Simulation summary

formula  symmetry  theory  result
Pt$_3$YH$_4$  P6$_3$/mmc, #194  r²SCAN  net moment per formula unit 0.00 μB
HfO$_2$  C2/m, #12  r²SCAN  total spin moment 0.00 μB/formula unit